{"compound": "hafnium indium carbide MAX phase", "method": "LAK", "unit cell volume (8 atoms) [Å³]": 145.4, "volume per atom [Å³]": 18.18}
{"compound": "TiAgIn", "space_group": "C2/m, No. 12", "method": "GGA-PBEsol", "unit cell volume [Å³]": 216.2, "number of formula units Z": 4, "volume per atom [Å³]": 18.02}